Calculated properties

| Compound | Symmetry | Theory | Volume-normalized absorption cross section of a small nanosphere in water (400–700 nm) [μm²/μm³] | Volume-normalized absorption cross section of a small nanosphere in water (700–1350 nm) [μm²/μm³] |
|---|---|---|---|---|
| tetragonal Ca2Ir4ZnGa3 | #115 | r²SCAN | 16 | 5.0 |
| orthorhombic Ca2NiRh4B4 | #69 | r²SCAN | 18 | 3.7 |
| rhombohedral Zr2TaMo3 | #166 | r²SCAN | 9.8 | 3.2 |
| ThMn2Ge2 | I4/mmm | r²SCAN | 13 | 4.7 |
| hexagonal ZrFe6Ge6 | #191 | r²SCAN | 11 | 4.4 |
| tetragonal TiMnAl2 | #123 | r²SCAN | 18 | 6.4 |
| tetragonal Sc3Si2 | #127 | r²SCAN | 16 | 6.1 |
| cubic Pt7In | #225 | r²SCAN | 17 | 2.5 |
| monoclinic ordered Y3BiTe0.5Se1.5 | #12 | r2SCAN+rVV10 | 17 | 13 |
| hexagonal ScIrAl | #189 | r²SCAN | 13 | 5.5 |
| La2IrPdAg | P4/nmm | r²SCAN | 15 | 5.9 |
| ZnGa5Al4 | I4 | r²SCAN | 4.2 | 1.2 |
| tetragonal EuRh2Ge2 | #139 | r²SCAN | 18 | 6.5 |
| monoclinic Ba2Zn3Ga | #8 | r²SCAN | 19 | 5.7 |
| Ca3Ga4Ge2 | P-62m | r²SCAN | 13 | 4.1 |
| hexagonal LaAuSb | #194 | r2SCAN+rVV10 | 13 | 3.3 |
| NbV5Sb2 | P-4m2 | r²SCAN | 11 | 3.2 |
| orthorhombic Sc6Ni5Pd | #65 | r²SCAN | 22 | 8.9 |
| tetragonal TiCuGaSi | #129 | r²SCAN | 13 | 6.8 |
| Ti6As2O | C2/m | r²SCAN | 15 | 4.8 |
| rhombohedral NaSr3Mg8 | #160 | r²SCAN | 32 | 3.4 |
| rhombohedral Y8P3Se4S | #166 | r²SCAN | 19 | 19 |
| tetragonal ordered Ta0.5Nb2.5Ru | #139 | r²SCAN | 10 | 2.9 |